{"formula": "CdMg2", "sg": "C2/c, no. 15", "xc": "r2SCAN", "average volume per atom [Å^3/atom]": 21.4}
{"formula": "Mg2ZnBN3", "sg": "P63/mmc", "case": "at 300 K", "xc": "r2SCAN", "lattice contribution to the thermal conductivity along a within one grain of size 100 nm [W/(m·K)]": 23, "b-axis κph within one 100 nm crystallite [W/(m·K)]": 23, "single-grain lattice thermal conductivity κl (c axis, 100 nm grain) [W/(m·K)]": 8.4}
{"formula": "C10H14MgN4O8", "sg": "P-1", "xc": "r2SCAN+rVV10", "pressure derivative of the band gap [meV/GPa]": -53.6, "calculated slope of Eg versus the natural logarithm of volume [eV]": 0.92, "calculated change in the smallest direct energy gap per unit volumetric strain [eV]": 0.65, "inverse volume compressibility [GPa]": 17.2}
{"formula": "CdPb3SSe3", "sg": "Imm2, no. 44", "case": "isolated sheet, 1L", "xc": "r2SCAN+rVV10", "cleavage energy [J m⁻²]": 0.45}
{"formula": "Cs2AgBiF6", "sg": "Fm-3m", "xc": "r2SCAN", "formation energy relative to the convex hull [meV atom⁻¹]": 7, "cohesive energy Ec [eV/atom]": 3.66, "calculated density [g/cm3]": 5.65, "formation enthalpy with spin-orbit coupling [eV/atom]": -2.424}
{"formula": "C10H9N3OS", "sg": "P-1, no. 2", "xc": "r2SCAN+rVV10", "formation energy relative to the convex hull [meV atom⁻¹]": 216, "cohesive energy Ec [eV/atom]": 5.02, "calculated density [g/cm3]": 1.50}
{"formula": "HZO (HfZrO4)", "sg": "Pc, no. 7", "case": "Hf-site Si paired with Hf-site Al, ordered alloy", "xc": "HSE06", "remark": "the host may rearrange around Al_Hf–Si_Hf(+2); another spin is within 0.1 eV", "total magnetisation (charge state +2) [μB]": 3}
{"formula": "HfMgBi2O6", "sg": "P2_1/c, no. 14", "case": "T = 300 K", "xc": "r2SCAN", "cubic force at classical thermal amplitudes (% of harmonic)": 15, "% of heat-carrying phonon scattering from 4ph processes": 21, "percentage of lattice thermal conductivity from wave-like tunnelling": 27}
{"formula": "InRh5Sc2B2", "sg": "P4/mbm, no. 127", "xc": "r2SCAN", "C11 [GPa]": 314, "C12 [GPa]": 132, "C13 [GPa]": 147, "C33 [GPa]": 319, "C44 [GPa]": 100, "C66 [GPa]": 101}
{"formula": "Li2(UO2)3(P2O7)2", "sg": "P-1", "xc": "r2SCAN", "calculated direct band gap with SOC [eV]": 2.39}
{"formula": "CdI2-type vanadium diiodide", "xc": "LDA", "average volume per atom [Å^3/atom]": 29.3}
{"formula": "ULiNa2Se4", "sg": "Fmmm, no. 69", "xc": "r2SCAN", "U spin moment magnitude (with SOC) [μB]": 1.21}
{"formula": "Al5Se8", "sg": "F-43m, no. 216", "xc": "PBEsol", "B0 [GPa]": 57}
{"formula": "Cu2PtCa", "sg": "R3m, no. 160", "case": "using the CaNiCu2 cell parameters", "xc": "HSE06", "softest optical mode frequency at q = 0 (negative if unstable) [cm^-1]": 78.98}
{"formula": "Pb2CdS3", "sg": "I4/mmm", "case": "+1% biaxial strain in the (110) plane", "xc": "r2SCAN", "E(ε) − E(0) [meV atom⁻¹]": 1.814, "mean in-plane normal stress in the tension-positive convention [GPa]": 1.119}
{"formula": "ferric vanadate (FeVO4)", "sg": "Pnc2, no. 30", "xc": "r2SCAN", "ΘCW [K]": -432}
{"formula": "Zr2Pd2Ga3", "sg": "C2/m", "xc": "r2SCAN", "mean Bader basin volume V_Bader of Zr [Å3]": 15.1, "mean Bader basin volume V_Bader of Pd [Å3]": 19.6, "mean Bader basin volume V_Bader of Ga [Å3]": 16.5}
{"formula": "AlWTaTi", "sg": "F-43m, no. 216", "xc": "PBEsol+DMFT", "largest long-lived d-shell local moment in the paramagnetic state [μB]": 0.100, "maximum equal-time d-shell moment [μB]": 1.593, "mass enhancement m*/m": 1.046}
{"formula": "Al2NdGe2", "sg": "P-3m1, no. 164", "xc": "r2SCAN", "mean Bader basin volume V_Bader of Nd [Å3]": 21.4, "mean Bader basin volume V_Bader of Al [Å3]": 9.5, "mean Bader basin volume V_Bader of Ge [Å3]": 34.1}
{"formula": "Ag2Cu3Al5", "sg": "Cm", "xc": "LDA", "density of states N(E) averaged over approximately EF ± 0.2 eV [states/eV per atom]": 0.230}
{"formula": "VCo2O5", "sg": "Cc, no. 9", "xc": "r2SCAN+U", "heat of formation [eV/atom]": -1.67}
{"formula": "W4Zn3CdO16", "sg": "P2, no. 3", "case": "(100) biaxial strain, ε = +1%", "xc": "PBEsol", "softest optical mode frequency at q = 0 (negative if unstable) [cm^-1]": 65.85, "ε∞ (isotropic average)": 5.289, "long-wavelength index of refraction (isotropic average)": 2.300}
{"formula": "Cd6Te5Se", "sg": "Cm, no. 8", "xc": "SCAN+rVV10", "remark": "doubtful: it includes the strain energy of another functional's geometry", "heat of formation [eV/atom]": -0.47}
{"formula": "Ga2TaHf3", "sg": "Fmm2, no. 42", "xc": "r2SCAN", "ωp [eV]": 3.47, "rms electron group velocity at EF [×10⁵ m/s]": 3.63, "ρλ [×10⁻¹⁶ Ω m²]": 16.1, "minimum plasma frequency [eV]": 3.04, "ħω_p (max) [eV]": 4.01, "product of resistivity and electron mean free path along the most favourable axis [×10⁻¹⁶ Ω m²]": 11.9}